Computed values

formula  space group  theory  result
BiZrHfP  P-6m2, no. 187  r2SCAN meta-GGA  Drude plasma energy ħΩ_p 2.36 eV; RMS Fermi velocity 4.33 ×10⁵ m/s; electrical resistivity times electron MFP 42.9 ×10⁻¹⁶ Ω m²; lowest free-carrier plasma energy 2.15 eV; maximum Drude plasma frequency 2.45 eV; electrical resistivity times electron mean free path (ρ·λ) for transport along the best axis 39.6 ×10⁻¹⁶ Ω m²
Ag2Rh3Ba8  C2/m, no. 12  r2SCAN meta-GGA  Drude plasma energy ħΩ_p 1.78 eV; RMS Fermi velocity 3.02 ×10⁵ m/s; electrical resistivity times electron MFP 52.7 ×10⁻¹⁶ Ω m²; lowest free-carrier plasma energy 1.61 eV; maximum Drude plasma frequency 1.94 eV; electrical resistivity times electron mean free path (ρ·λ) for transport along the best axis 44.4 ×10⁻¹⁶ Ω m²
ZnAu6PtBa2  C2/m, no. 12  r2SCAN meta-GGA  Drude plasma energy ħΩ_p 3.59 eV; RMS Fermi velocity 5.47 ×10⁵ m/s; electrical resistivity times electron MFP 23.3 ×10⁻¹⁶ Ω m²; lowest free-carrier plasma energy 2.82 eV; maximum Drude plasma frequency 4.12 eV; electrical resistivity times electron mean free path (ρ·λ) for transport along the best axis 19.5 ×10⁻¹⁶ Ω m²
Sc5Ni2Sn  I4/mcm  r2SCAN meta-GGA  Drude plasma energy ħΩ_p 2.05 eV; RMS Fermi velocity 1.79 ×10⁵ m/s; electrical resistivity times electron MFP 22.7 ×10⁻¹⁶ Ω m²; lowest free-carrier plasma energy 1.86 eV; maximum Drude plasma frequency 2.38 eV; electrical resistivity times electron mean free path (ρ·λ) for transport along the best axis 17.4 ×10⁻¹⁶ Ω m²
ScZrAg  C2/m  r2SCAN meta-GGA  Drude plasma energy ħΩ_p 2.62 eV; RMS Fermi velocity 2.99 ×10⁵ m/s; electrical resistivity times electron MFP 22.8 ×10⁻¹⁶ Ω m²; lowest free-carrier plasma energy 2.53 eV; maximum Drude plasma frequency 2.75 eV; electrical resistivity times electron mean free path (ρ·λ) for transport along the best axis 21.1 ×10⁻¹⁶ Ω m²
ReAg6F12  R-3, no. 148  r2SCAN meta-GGA  Drude plasma energy ħΩ_p 0.57 eV; RMS Fermi velocity 0.72 ×10⁵ m/s; electrical resistivity times electron MFP 113 ×10⁻¹⁶ Ω m²; lowest free-carrier plasma energy 0.55 eV; maximum Drude plasma frequency 0.61 eV; electrical resistivity times electron mean free path (ρ·λ) for transport along the best axis 92.9 ×10⁻¹⁶ Ω m²
Al4Cu4Ca3  I-43m, no. 217  r2SCAN meta-GGA  Drude plasma energy ħΩ_p 2.97 eV; RMS Fermi velocity 3.16 ×10⁵ m/s; electrical resistivity times electron MFP 19.0 ×10⁻¹⁶ Ω m²
FeWSi  Pnma, no. 62  r2SCAN meta-GGA  Drude plasma energy ħΩ_p 2.82 eV; RMS Fermi velocity 2.36 ×10⁵ m/s; electrical resistivity times electron MFP 15.9 ×10⁻¹⁶ Ω m²; lowest free-carrier plasma energy 2.14 eV; maximum Drude plasma frequency 3.34 eV; electrical resistivity times electron mean free path (ρ·λ) for transport along the best axis 11.9 ×10⁻¹⁶ Ω m²
Fe2HfP2  I4/mmm, no. 139  r2SCAN meta-GGA  Drude plasma energy ħΩ_p 4.25 eV; RMS Fermi velocity 4.68 ×10⁵ m/s; electrical resistivity times electron MFP 13.1 ×10⁻¹⁶ Ω m²; lowest free-carrier plasma energy 3.78 eV; maximum Drude plasma frequency 5.05 eV; electrical resistivity times electron mean free path (ρ·λ) for transport along the best axis 9.80 ×10⁻¹⁶ Ω m²
Zr2Sc4N3S3  C2/c, no. 15  r2SCAN meta-GGA  Drude plasma energy ħΩ_p 2.84 eV; RMS Fermi velocity 4.09 ×10⁵ m/s; electrical resistivity times electron MFP 26.1 ×10⁻¹⁶ Ω m²; lowest free-carrier plasma energy 1.16 eV; maximum Drude plasma frequency 3.43 eV; electrical resistivity times electron mean free path (ρ·λ) for transport along the best axis 18.4 ×10⁻¹⁶ Ω m²
Ca2IrSn2  C2/m  r2SCAN meta-GGA  Drude plasma energy ħΩ_p 3.33 eV; RMS Fermi velocity 4.51 ×10⁵ m/s; electrical resistivity times electron MFP 21.9 ×10⁻¹⁶ Ω m²; lowest free-carrier plasma energy 2.28 eV; maximum Drude plasma frequency 4.34 eV; electrical resistivity times electron mean free path (ρ·λ) for transport along the best axis 13.7 ×10⁻¹⁶ Ω m²
Y6Pt2Zn  Immm  r2SCAN meta-GGA  Drude plasma energy ħΩ_p 1.71 eV; RMS Fermi velocity 1.73 ×10⁵ m/s; electrical resistivity times electron MFP 32.1 ×10⁻¹⁶ Ω m²; lowest free-carrier plasma energy 1.68 eV; maximum Drude plasma frequency 1.74 eV; electrical resistivity times electron mean free path (ρ·λ) for transport along the best axis 31.2 ×10⁻¹⁶ Ω m²
IrNiTiSc  F-43m, no. 216  r2SCAN meta-GGA  Drude plasma energy ħΩ_p 2.64 eV; RMS Fermi velocity 2.51 ×10⁵ m/s; electrical resistivity times electron MFP 19.6 ×10⁻¹⁶ Ω m²
Ru3V  P6_3/mmc, no. 194  r2SCAN meta-GGA  Drude plasma energy ħΩ_p 5.44 eV; RMS Fermi velocity 3.54 ×10⁵ m/s; electrical resistivity times electron MFP 6.62 ×10⁻¹⁶ Ω m²; lowest free-carrier plasma energy 4.75 eV; maximum Drude plasma frequency 6.59 eV; electrical resistivity times electron mean free path (ρ·λ) for transport along the best axis 4.47 ×10⁻¹⁶ Ω m²
Ti3NSe  Cmcm, no. 63  r2SCAN meta-GGA  Drude plasma energy ħΩ_p 3.28 eV; RMS Fermi velocity 2.76 ×10⁵ m/s; electrical resistivity times electron MFP 14.4 ×10⁻¹⁶ Ω m²; lowest free-carrier plasma energy 2.71 eV; maximum Drude plasma frequency 3.82 eV; electrical resistivity times electron mean free path (ρ·λ) for transport along the best axis 11.4 ×10⁻¹⁶ Ω m²
ZnRhMg2  Cmcm, no. 63  r2SCAN meta-GGA  Drude plasma energy ħΩ_p 4.72 eV; RMS Fermi velocity 6.53 ×10⁵ m/s; electrical resistivity times electron MFP 15.2 ×10⁻¹⁶ Ω m²; lowest free-carrier plasma energy 3.49 eV; maximum Drude plasma frequency 5.31 eV; electrical resistivity times electron mean free path (ρ·λ) for transport along the best axis 12.4 ×10⁻¹⁶ Ω m²
EuAgIn  Imm2  r2SCAN meta-GGA  Drude plasma energy ħΩ_p 2.40 eV; RMS Fermi velocity 2.87 ×10⁵ m/s; electrical resistivity times electron MFP 27.4 ×10⁻¹⁶ Ω m²; lowest free-carrier plasma energy 1.61 eV; maximum Drude plasma frequency 3.14 eV; electrical resistivity times electron mean free path (ρ·λ) for transport along the best axis 17.2 ×10⁻¹⁶ Ω m²
SnAgSc2  Fm-3m, no. 225  r2SCAN meta-GGA  Drude plasma energy ħΩ_p 2.85 eV; RMS Fermi velocity 3.60 ×10⁵ m/s; electrical resistivity times electron MFP 26.4 ×10⁻¹⁶ Ω m²; spin polarization of the current -57 %
MoCr4Al  F-43m  r2SCAN meta-GGA  Drude plasma energy ħΩ_p 4.71 eV; RMS Fermi velocity 4.44 ×10⁵ m/s; electrical resistivity times electron MFP 10.1 ×10⁻¹⁶ Ω m²
SnMn2Zr2  Cmmm, no. 65  r2SCAN meta-GGA  Drude plasma energy ħΩ_p 2.80 eV; RMS Fermi velocity 2.80 ×10⁵ m/s; electrical resistivity times electron MFP 19.8 ×10⁻¹⁶ Ω m²; lowest free-carrier plasma energy 1.91 eV; maximum Drude plasma frequency 3.88 eV; electrical resistivity times electron mean free path (ρ·λ) for transport along the best axis 12.5 ×10⁻¹⁶ Ω m²
Zr5Si3Bi  P63/mcm  r2SCAN meta-GGA  Drude plasma energy ħΩ_p 2.64 eV; RMS Fermi velocity 3.71 ×10⁵ m/s; electrical resistivity times electron MFP 29.1 ×10⁻¹⁶ Ω m²; lowest free-carrier plasma energy 2.11 eV; maximum Drude plasma frequency 3.47 eV; electrical resistivity times electron mean free path (ρ·λ) for transport along the best axis 18.6 ×10⁻¹⁶ Ω m²
AlCr2W  Fm-3m, no. 225  r2SCAN meta-GGA  Drude plasma energy ħΩ_p 1.70 eV; RMS Fermi velocity 4.25 ×10⁵ m/s; electrical resistivity times electron MFP 76.0 ×10⁻¹⁶ Ω m²; spin polarization of the current -100 %
HfPdCuZn  F-43m  r2SCAN meta-GGA  Drude plasma energy ħΩ_p 5.18 eV; RMS Fermi velocity 5.31 ×10⁵ m/s; electrical resistivity times electron MFP 10.2 ×10⁻¹⁶ Ω m²
Ca4Ag5Sn3  Cm  r2SCAN meta-GGA  Drude plasma energy ħΩ_p 2.54 eV; RMS Fermi velocity 4.30 ×10⁵ m/s; electrical resistivity times electron MFP 39.8 ×10⁻¹⁶ Ω m²; lowest free-carrier plasma energy 1.54 eV; maximum Drude plasma frequency 3.36 eV; electrical resistivity times electron mean free path (ρ·λ) for transport along the best axis 23.6 ×10⁻¹⁶ Ω m²
B2 MgNd  -  r2SCAN meta-GGA  Drude plasma energy ħΩ_p 3.44 eV; RMS Fermi velocity 3.49 ×10⁵ m/s; electrical resistivity times electron MFP 16.0 ×10⁻¹⁶ Ω m²
Pd4Y3Ge4  Immm, no. 71  r2SCAN meta-GGA  Drude plasma energy ħΩ_p 4.02 eV; RMS Fermi velocity 4.74 ×10⁵ m/s; electrical resistivity times electron MFP 15.2 ×10⁻¹⁶ Ω m²; lowest free-carrier plasma energy 3.77 eV; maximum Drude plasma frequency 4.36 eV; electrical resistivity times electron mean free path (ρ·λ) for transport along the best axis 12.1 ×10⁻¹⁶ Ω m²
Ti5Pd4P4  I4/m  r2SCAN meta-GGA  Drude plasma energy ħΩ_p 2.49 eV; RMS Fermi velocity 2.41 ×10⁵ m/s; electrical resistivity times electron MFP 20.6 ×10⁻¹⁶ Ω m²; lowest free-carrier plasma energy 2.38 eV; maximum Drude plasma frequency 2.55 eV; electrical resistivity times electron mean free path (ρ·λ) for transport along the best axis 20.1 ×10⁻¹⁶ Ω m²
CsNiUS3  Cmcm  r2SCAN+rVV10  Drude plasma energy ħΩ_p 1.35 eV; RMS Fermi velocity 2.63 ×10⁵ m/s; electrical resistivity times electron MFP 70.8 ×10⁻¹⁶ Ω m²; lowest free-carrier plasma energy 0.08 eV; maximum Drude plasma frequency 2.23 eV; electrical resistivity times electron mean free path (ρ·λ) for transport along the best axis 26.1 ×10⁻¹⁶ Ω m²
Mn2CoInC  P4/mmm  r2SCAN meta-GGA  Drude plasma energy ħΩ_p 3.64 eV; RMS Fermi velocity 4.24 ×10⁵ m/s; electrical resistivity times electron MFP 16.7 ×10⁻¹⁶ Ω m²; lowest free-carrier plasma energy 3.40 eV; maximum Drude plasma frequency 3.75 eV; electrical resistivity times electron mean free path (ρ·λ) for transport along the best axis 15.3 ×10⁻¹⁶ Ω m²
Al4Y5  C2/m, no. 12  r2SCAN meta-GGA  Drude plasma energy ħΩ_p 2.12 eV; RMS Fermi velocity 3.00 ×10⁵ m/s; electrical resistivity times electron MFP 35.4 ×10⁻¹⁶ Ω m²; lowest free-carrier plasma energy 1.91 eV; maximum Drude plasma frequency 2.46 eV; electrical resistivity times electron mean free path (ρ·λ) for transport along the best axis 27.9 ×10⁻¹⁶ Ω m²
In2AgZr2  C2/m, no. 12  r2SCAN meta-GGA  Drude plasma energy ħΩ_p 2.75 eV; RMS Fermi velocity 3.26 ×10⁵ m/s; electrical resistivity times electron MFP 22.9 ×10⁻¹⁶ Ω m²; lowest free-carrier plasma energy 2.42 eV; maximum Drude plasma frequency 3.03 eV; electrical resistivity times electron mean free path (ρ·λ) for transport along the best axis 18.8 ×10⁻¹⁶ Ω m²
Mn4AuGeN2  P-6m2  r2SCAN meta-GGA  Drude plasma energy ħΩ_p 2.53 eV; RMS Fermi velocity 3.29 ×10⁵ m/s; electrical resistivity times electron MFP 29.5 ×10⁻¹⁶ Ω m²; lowest free-carrier plasma energy 1.67 eV; maximum Drude plasma frequency 2.87 eV; electrical resistivity times electron mean free path (ρ·λ) for transport along the best axis 23.2 ×10⁻¹⁶ Ω m²